Compound & Space group & Theory & Hyperbolic bandwidth [eV] & Average interband ε₂ between 800 and 2500 nm \\
\hline
orthorhombic Bi₅MgLa₂ & Cmmm & r2SCAN+rVV10 & 0.00 & 45 \\